Calculated properties

| formula | symmetry | functional | result |
|---|---|---|---|
| KSb2 | Fd-3m | LAK | unit cell volume (Z = 8) 811.8 Å³ |
| Nb4Pd4Si3Ge | Pm, No. 6 | PET-OMAD-S (machine-learned potential) | volume of the conventional unit cell 179.6 Å³; number of formula units Z 1; volume per atom 14.97 Å³ |
| KCuO | I4/mmm | r2SCAN+rVV10 | unit cell volume 459.0 Å³; number of formula units Z 8 |
| In3GaS4 | P3m1 | PBE+D3(BJ) | unit cell volume 200.6 Å³; number of formula units Z 1; volume per atom 25.08 Å³ |
| AgNiIn3 | P3m1 | TM | unit cell volume (Z = 1) 96.69 Å³ |
| IrPtCu | C2/m | MACE-MPA-0 (machine-learned potential) | unit cell volume (12 atoms) 169.6 Å³ |
| Cd8S2Te5Se | P1, No. 1 | Stillinger-Weber (force field) | volume of the unit cell 490.5 Å³; number of formula units Z 1; volume per atom 30.66 Å³ |
| ordered ZnGa0.0625Al0.9375ON | Cm, No. 8 | r2SCANh | cell volume (128 atoms) 1408 Å³; volume per atom 11.00 Å³ |
| Zn6S3Se2Te | P3m1, No. 156 | HISS | unit-cell volume (Z = 1) 264.4 Å³ |
| ZrRhCu2 | I4/mmm | r2SCAN+rVV10 | volume of the unit cell 114.2 Å³; number of atoms in the cell 8 |
| Al2PAs | Cm | PBE | cell volume 531.8 Å³; number of formula units Z 6 |
| CsCdF2I | Pmmm | PBE+D3(BJ) | cell volume V 273.1 Å³; number of atoms in the cell 10; volume per atom 27.31 Å³ |